Q: What does r2SCAN + spin-orbit coupling give for hole carriers in cubic TiBe [Pm$\bar{3}$m] (remark: The undoped crystal's own electrons and holes change the coefficient by 10 μV/K or more up to 10²¹ per cm³ at 300 K, up to 10²¹ at 600 K and up to 10²¹ at 900 K, and the second set's often at heavier doping and lower temperature too. Those values hang on the overlap, and on giving electrons and holes the same relaxation time. HSE06 gives these bands no gap)?
A: The maximum power factor divided by relaxation time at 300 K is 6.9 ×10¹⁰ W/(m K² s), the maximum power factor divided by relaxation time at 600 K is 16 ×10¹⁰ W/(m K² s) and the maximum power factor divided by relaxation time at 900 K is 14 ×10¹⁰ W/(m K² s).

Q: What does r2SCAN+rVV10 give for tetragonal La$_{2}$YbSe$_{4}$ [I$\bar{4}$2d]?
A: The electric field gradient V$_{zz}$ at La is 5.95 ×10²¹ V/m², the La-site field-gradient asymmetry parameter is 0.18, the La NQCC (absolute value) is 29.6 MHz, the maximum lanthanum nuclear quadrupole resonance (NQR) frequency is 6.33 MHz, the electric field gradient V$_{zz}$ at Se is -3.26 ×10²¹ V/m² and the Se-site field-gradient asymmetry parameter is 0.60.

Q: What does r2SCAN+rVV10 give for tetragonal CuAlS$_{2}$(110) grown on cubic GaP(110)?
A: The work of separation per unit interface area is 1.65 J/m², the closest approach of atoms across the junction is 2.23 Å and the potential energy step across the interfacial dipole layer is 0.14 eV.

Task: estimate the r2SCAN+rVV10 result for monoclinic C$_{14}$H$_{12}$MnN$_{6}$O$_{6}$ [P2$_{1}$/c].
Answer: energy above the convex hull 207 meV/atom, cohesive energy per atom 5.13 eV/atom and mass density 1.94 g/cc

Q: What does r²SCAN give for rhombohedral Sc$_{4}$Pt$_{3}$ [R$\bar{3}$m]?
A: The stiffness matrix element C$_{11}$ is 186 GPa, the stiffness matrix element C$_{12}$ is 96.7 GPa, the stiffness matrix element C$_{13}$ is 89.1 GPa, the stiffness matrix element C$_{33}$ is 177 GPa, the stiffness matrix element C$_{44}$ is 59.2 GPa and the stiffness matrix element C$_{14}$ is 7.1 GPa.

Q: What does r2SCAN+rVV10 with HSE06 band edges give for a Sn dopant on a Sb site (SnSb) in orthorhombic Ca$_{5}$Al$_{2}$Sb$_{6}$ [Pbam] (Wyck. 4h, x/a = 0.02, y/b = 0.4, z/c = 0.5)?
A: The spectral width of the emission at T = 300 K (e⁻ capture, initial q = 0) is 0.20 eV.

Task: estimate the HISS+SOC result for LiRuPdIn [F-43m] (remark: without LO-TO splitting).
Answer: top zone-centre optical mode 385 1/cm

Task: estimate the r2SCAN + spin-orbit coupling result for holes in ThZr2F12 [C2/m] (remark: The holes are so heavy that they may hop rather than move in bands, which the calculation assumes).
Answer: Seebeck coefficient S at T = 900 K and doping concentration 1e+18 cm⁻³ 860 μV/K, Seebeck coefficient S at T = 900 K and doping concentration 1e+19 cm⁻³ 662 μV/K, Seebeck coefficient S at T = 900 K and doping concentration 1e+20 cm⁻³ 463 μV/K and Seebeck coefficient S at T = 900 K and doping concentration 1e+21 cm⁻³ 262 μV/K

Q: What does r²SCAN give for tetragonal silver zinc diphosphate (Ag$_{2}$ZnP$_{2}$O$_{7}$) [P4$_{2}$/mnm]?
A: The E$_{f}$ is -1.75 eV/atom.

Q: What does r2SCAN+U give for BaCoF4 [I4/mcm]?
A: The hydrostatic pressure coefficient of the energy gap is 3.6 meV/GPa, the theoretical derivative of the band gap with respect to ln V is -0.21 eV, the theoretical logarithmic volume derivative of the minimum direct bandgap is -0.21 eV, the volume dependence of the magnetic moment, ∂ln m/∂ln V is 0.00 and the K is 59.5 GPa.

Task: estimate the r²SCAN result for orthorhombic Sr$_{5}$Sn$_{2}$As$_{6}$ [Pbam].
Answer: r²SCAN bandgap excluding SOC 0.41 eV

Q: What does MACE-MPA-0 (machine-learned potential) give for Pd6Cu2B [Fm-3m]?
A: The compression modulus is 142 GPa.

Task: estimate the r²SCAN result for rhombohedral SrYIn$_{4}$O$_{8}$ [R3m].
Answer: oxygen 2p occupation number per atom 5.0 and centre of gravity of the occupied O 2p states with respect to the Fermi energy -4.73 eV

Q: What does r²SCAN give for orthorhombic ScTa$_{3}$Ru$_{4}$ [Pmmm]?
A: The magnetization M is 0.09 μ_B/atom.

Task: estimate the r2SCAN+rVV10 result for triclinic Rb$_{3}$HS [P$\bar{1}$].
Answer: E$_{f}$ -0.79 eV/atom

Task: estimate the PET-OMat-S (machine-learned potential) result for RbMoTeO6 [P312] (+0.5% uniaxial strain along [0001]).
Answer: atomic volume 17.7 Å^3/atom

Task: estimate the HSE result for monoclinic calcium metaniobate (CaNb$_{2}$O$_{6}$) [C2/m] ((001)-plane biaxial strain: +1%, cell clamped out of plane).
Answer: theoretical E$_{g}$^dir 5.336 eV, energy difference ΔE with respect to the unstrained lattice 2.474 meV/atom and mean in-plane stress (negative in compression) 2.825 GPa

Q: What does r2SCAN+U give for rhombohedral Sr$_{2}$ScWO$_{6}$ [R$\bar{3}$]?
A: The ratio of bulk to shear moduli (K/G) is 3.44, the longitudinal wave speed c$_{L}$ is 6.00 km/s, the S-wave velocity V$_{S}$ is 2.75 km/s, the mean sound velocity v$_{m}$ is 3.09 km/s, the Θ$_{D}$ is 392 K and the minimum lattice thermal conductivity κ$_{min}$ is 1.2 W m-1 K-1.

Q: What does PET-OMat-S (machine-learned potential) give for Rh6CuNiAl4 [I4/mmm] (-2.4% biaxial strain in the (001) plane)?
A: The atomic volume is 13.1 Å^3/atom.

Task: estimate the r²SCAN result for olivine-type Mg$_{2}$SiSe$_{4}$.
Answer: electric field gradient V$_{zz}$ at Si -0.58 ×10²¹ V/m² and Si-site field-gradient asymmetry parameter 0.24

Task: estimate the r2SCAN + spin-orbit coupling result for η-Ta$_{2}$N$_{3}$ (remark: The undoped crystal's own electrons and holes change the coefficient by 10 μV/K or more up to 10²¹ per cm³ at 300 K, up to 10²¹ at 600 K and up to 10²¹ at 900 K, and the second set's often at heavier doping and lower temperature too. Those values hang on the overlap, and on giving electrons and holes the same relaxation time. r2SCAN can close a real gap. HSE06 gives these bands no gap).
Answer: ratio of electrical conductivity to relaxation time at 300 K without doping 130 ×10¹⁸ per Ω m s, ratio of electrical conductivity to relaxation time at 600 K without doping 130 ×10¹⁸ per Ω m s and ratio of electrical conductivity to relaxation time at 900 K without doping 130 ×10¹⁸ per Ω m s

Q: What does r²SCAN give for monoclinic nickel thiogallate (NiGa$_{2}$S$_{4}$) [C2]?
A: The stiffness matrix element C$_{11}$ is 88.6 GPa, the stiffness matrix element C$_{12}$ is 34.1 GPa, the stiffness matrix element C$_{13}$ is 26.6 GPa, the stiffness matrix element C$_{22}$ is 72.0 GPa, the stiffness matrix element C$_{23}$ is 48.2 GPa and the stiffness matrix element C$_{33}$ is 86.7 GPa.

Task: estimate the r2SCAN + spin-orbit coupling result for triclinic Ba$_{2}$BiO$_{4}$ [P1] (remark: The undoped crystal's own electrons and holes change the coefficient by 10 μV/K or more up to 10¹⁹ per cm³ at 300 K, up to 10²⁰ at 600 K and up to 10²⁰ at 900 K, and the second set's often at heavier doping and lower temperature too. Those values, of which some even have their sign reversed, hang on the gap, and on giving electrons and holes the same relaxation time. r2SCAN usually makes a gap too narrow. HSE06 gives these bands a gap of 0.59 eV).
Answer: electrical conductivity per relaxation time σ/τ of the undoped material in its most conductive direction at 300 K 0.11 ×10¹⁸ per Ω m s, electrical conductivity per relaxation time σ/τ of the undoped material in its most conductive direction at 600 K 2.2 ×10¹⁸ per Ω m s, electrical conductivity per relaxation time σ/τ of the undoped material in its most conductive direction at 900 K 6.9 ×10¹⁸ per Ω m s, σ$_{2}$/τ (undoped, 300 K) 0.11 ×10¹⁸ per Ω m s, σ$_{2}$/τ (undoped, 600 K) 2.1 ×10¹⁸ per Ω m s and σ$_{2}$/τ (undoped, 900 K) 6.5 ×10¹⁸ per Ω m s

Q: What does MACE-MPA-0 (machine-learned potential) give for tetragonal TiW$_{2}$Pt$_{2}$Al$_{3}$ [P4mm]?
A: The atomic volume is 15.1 Å^3/atom.